Computed values

At the r²SCAN with HSE06 band edges level, the V_Ge defect in BaGe2O5 (barium digermanate) (Cmce) (frac. coords [0, -0.0, 0.36], Wyckoff symbol 8f) shows a (2+/+) charge transition level above the VBM of 0.97 eV, a (2+/+) charge transition level below the CBM of 2.94 eV, a (+/0) charge transition level above the VBM of 1.67 eV, a donor ionization energy (+/0) of 2.24 eV, an acceptor ionization energy (0/-) of 2.26 eV and a (0/-) charge transition level below the CBM of 1.65 eV.